Cd3STe2 (P-3m1) by PET-OMAD-S (machine-learned potential) => unit cell volume 146.7 Å³, number of atoms in the cell 6
Pd2AuCu3 (P4/mmm) by EAM (force field) => unit cell volume (Z = 1) 83.22 Å³, volume per atom 13.87 Å³